Compound	Symmetry	Functional	Optical dielectric constant calculated with r2SCAN
LaFe$_6$Ni$_2$TlSb$_{24}$	#148	r²SCAN	32.94
Cs28HgZn7P14	R-3	r²SCAN	4.89
Ag$_2$SeO$_4$	#70	r²SCAN	3.69